DFT results

Formula; Symmetry; System; Theory; Result
ZrBH; R3̄m; -; a learned potential, on slabs that it relaxed and DFT didn't; "average surface energy of the equilibrium crystal shape from slabs relaxed with a machine-learned potential rather than DFT 2.06 J/m2; Wulff area fraction of the main facet family from slabs relaxed with a machine-learning potential but not with DFT 43 %; flatness of the Wulff construction from slabs optimized with a machine-learned interatomic potential and not with DFT 1.89; equilibrium morphology elongation (slabs optimised with an ML potential, not with DFT) 1; ECS sphericity from MLFF-relaxed slabs without DFT relaxation 0.86"
EuRu₂P₂ (europium ruthenium phosphide); I4/mmm; face: (0 0 1); a learned potential, on slabs that it relaxed and DFT didn't; "average surface energy of the equilibrium crystal shape from slabs relaxed with a machine-learned potential rather than DFT 1.57 J/m2; Wulff area fraction of the main facet family from slabs relaxed with a machine-learning potential but not with DFT 30 %; flatness of the Wulff construction from slabs optimized with a machine-learned interatomic potential and not with DFT 1.75; equilibrium morphology elongation (slabs optimised with an ML potential, not with DFT) 1; ECS sphericity from MLFF-relaxed slabs without DFT relaxation 0.92; A({001})/A_total in the Wulff construction (slabs relaxed by MLIP only, not DFT) 21 %"
TlPbErO₃ (thallium lead erbium oxide); Pnma; -; a learned potential, on slabs that it relaxed and DFT didn't; "average surface energy of the equilibrium crystal shape from slabs relaxed with a machine-learned potential rather than DFT 0.65 J/m2; Wulff area fraction of the main facet family from slabs relaxed with a machine-learning potential but not with DFT 57 %; flatness of the Wulff construction from slabs optimized with a machine-learned interatomic potential and not with DFT 1.04; equilibrium morphology elongation (slabs optimised with an ML potential, not with DFT) 1.3; ECS sphericity from MLFF-relaxed slabs without DFT relaxation 0.89"